Calculations on BaAg2SiSe4 in I222 with r2SCAN+rVV10 yield a bulk-to-shear modulus ratio of 2.51, a longitudinal speed of sound of 3.42 km s⁻¹, a shear sound velocity of 1.74 km s⁻¹, an average elastic wave velocity v_m of 1.95 km s⁻¹, a T_D of 197 K and a κ_L,min of 0.44 W/m·K.

With r2SCAN with HSE06 band edges, we obtain for a substitutional beryllium impurity at the aluminum site in Al2(CN2)3 in #167 (in equilibrium with the phases into which the crystal would decompose) (remark: further charges may be stable) a formation energy at the VBM for charge state 0 of 2.40 eV and a formation energy at the VBM for charge state -1 of 3.84 eV.

With SG4, we obtain for Ba2AlTaO6 in #225 an average volume per atom of 12 Å^3/atom.

With DFT (r2SCAN), we obtain for LaCeH2Se2 in P-6m2 a distance to the convex hull of 1 meV per atom, an E_coh per atom of 4.65 eV/atom and a ρ of 6.25 g/cm³.